r2SCAN, quasi-harmonic to first order, at constant pressure, with the electrons' part, if any run on hexagonal Ti3GeN2 (space group P6_3/mmc, #194) finished: heat capacity at constant pressure at 300 K by r2SCAN = 123.0 J/(mol K)
r2SCAN+rVV10, quasi-harmonic to first order, at constant pressure, with the electrons' part, if any run on tetragonal Zn3GeP2Se2 (space group P-4m2, #115) finished: heat capacity at constant pressure at 300 K by r2SCAN = 183.2 J/(mol K)
r2SCAN, quasi-harmonic to first order, at constant pressure, with the electrons' part, if any run on α-Th finished: heat capacity at constant pressure at 300 K by r2SCAN = 25.9 J/(mol K) [experimental value: heat capacity = 27.1 J/(mol K) (273 to 373 K)]
r2SCAN, quasi-harmonic to first order, at constant pressure, with the electrons' part, if any run on tetragonal Ni3Sb (space group I4/mmm, #139) finished: heat capacity at constant pressure at 300 K by r2SCAN = 98.4 J/(mol K)